## Li₂CaAg₂Sb₂ in R-3m, no. 166
r2SCAN meta-GGA results
cell volume (hexagonal axes, 21 atoms): 460.8 Å³

## BaCu₂O₄ in C2/m, no. 12
r2SCAN meta-GGA results
cell volume V (Z = 6): 659.4 Å³
volume per atom: 15.70 Å³